DFT results

r²SCAN+rVV10 predicts that Sr3Si2As4 in C2/c, monoclinic has a volume of the conventional unit cell of 961.9 Å³, a number of atoms in the cell of 36 and a volume per atom of 26.72 Å³.